Simulation summary

TiPdZn in I4mm was studied in r2SCAN, where its average spin moment per Ti atom including induced moments equals 0.63 μB.
Within r2SCAN+U, GaGeMoO6 in P42nm is found to have an average spin moment per Mo atom including induced moments of 1 μB.
Within r2SCAN, VHgSbI6 in P312 is found to have an average spin moment per V atom including induced moments of 2.55 μB.
IrRhCr2 in Pmmm was studied in r2SCAN, where its average spin moment per Cr atom including induced moments equals 2.58 μB.
Within r2SCAN+rVV10, AgGdSrSe2S in Cmcm is found to have an average spin moment per Gd atom including induced moments of 7 μB.
PdCuCl6 in C2/m was studied in r2SCAN+U+rVV10, where its average spin moment per Cu atom including induced moments equals 1 μB.
Within r2SCAN, NiCuS4 in C2/c is found to have an average spin moment per Ni atom including induced moments of 0.77 μB.
VTi4 in P-1 was studied in r2SCAN, where its average spin moment per V atom including induced moments equals 1.87 μB.
Within r2SCAN+U, MgNbMoO6 in P42nm is found to have an average spin moment per Mo atom including induced moments of 1 μB.
MnBi2F12 in P1 was studied in r2SCAN+U, where its average spin moment per Mn atom including induced moments equals 3 μB.
KWCl6 in C2/c was studied in r2SCAN+U+rVV10, where its average spin moment per W atom including induced moments equals 1 μB.
Within r2SCAN, FrIrTeO6 in Imma (remark: With all its spins parallel, the crystal lies 35 meV per spin above this order in r2SCAN, which is far more than in the model. So its spins don't follow the model, and none of these values can be relied on) is found to have an average spin moment per Ir atom including induced moments of 1.61 μB.
Within r2SCAN+rVV10, CrLuBa3S6 in R-3c is found to have an average spin moment per Cr atom including induced moments of 3 μB.
Within r2SCAN+U+rVV10, RbCo2ScBr8 in C2/m is found to have an average spin moment per Co atom including induced moments of 3 μB.
Within r2SCAN, Zr2RuAl3 in P63/mmc is found to have an average spin moment per Zr atom including induced moments of 0.25 μB.
Within r2SCAN, Cr2Sm2C3 in C2/m (remark: With all its spins parallel, the crystal lies 12 meV per spin above this order in r2SCAN, which is far more than in the model. So its spins don't follow the model, and none of these values can be relied on) is found to have an average spin moment per Cr atom including induced moments of 0.83 μB.